DFT results

Y8NiAu2 in C2/m by r2SCAN → N(E_F) 0.76 per eV per atom
Y2Co2Ni15 in R-3m by r2SCAN → N(E_F) 0.99 per eV per atom
Ti3Ga7 in C2/m by r2SCAN → N(E_F) 0.44 per eV per atom
MgPt5Zn2 in I4/mmm by r2SCAN → N(E_F) 0.45 per eV per atom
NiAgAl2 in P4/mmm by r2SCAN → N(E_F) 0.23 per eV per atom
Y8GeTe4S3 in R-3m by r2SCAN+rVV10 → N(E_F) 0.41 per eV per atom
ScRhP in P2_1/m by r2SCAN → N(E_F) 0.54 per eV per atom
Sc2AgAu3 in P4mm by r2SCAN → N(E_F) 0.32 per eV per atom